Calculated properties

1. Al20LaTi2 (Fd-3m), neutral vacancy on the Ti sublattice, Ti-rich: r²SCAN formation energy without structural relaxation 3.20 eV, change in net magnetic moment 0.0 μ_B
2. HoBe13 (Fm-3c), neutral Ho vacancy, Ho-rich: r²SCAN formation energy without structural relaxation 5.17 eV
3. Chevrel-phase LaMo6Se8, neutral vacancy on the Se sublattice, site 6c at 0 0 0.24, Se-rich: r²SCAN formation energy without structural relaxation 3.04 eV
4. willemite (O4SiZn2), neutral vacancy on the Zn sublattice, site 18f at 0.02 0.21 0.42, Zn-rich: r²SCAN formation energy without structural relaxation 7.55 eV, change in net magnetic moment 2 μ_B
5. InPd3 (Pm-3m), neutral vacancy on the In sublattice, In-rich: r²SCAN formation energy without structural relaxation 3.50 eV
6. Gd2O7Si2 (Pnma), neutral vacancy on the Si sublattice, site 4c at 0.18 0.25 0.62, Si-rich: r²SCAN formation energy without structural relaxation 15.87 eV, change in net magnetic moment 0.0 μ_B
7. Heusler Co2SnZr, neutral vacancy on the Sn sublattice, Sn-rich: r²SCAN (remark: ends as Co on Sn's site beside a vacancy of Co) formation energy without structural relaxation 4.97 eV, change in net magnetic moment 2 μ_B
8. delafossite AgO2Rh (R-3m), neutral vacancy on the O sublattice, O-rich: r²SCAN formation energy without structural relaxation 3.38 eV, change in net magnetic moment 0.0 μ_B